DFT results

LiBi2 [C2/m], start: HSE06
functional: G0W0 from HSE06 with spin-orbit coupling
G0W0 class margin: 0.05 eV
E_inv (G0W0, negative for inverted bands): -1.09 eV
persistent inversion energy in the single-shot GW approximation: -0.05 eV

Ga8GeAs6Te [F-43m], start: HSE06
functional: G0W0 from HSE06 with spin-orbit coupling
G0W0 class margin: 0.95 eV
E_inv (G0W0, negative for inverted bands): 0.95 eV
persistent inversion energy in the single-shot GW approximation: 0.95 eV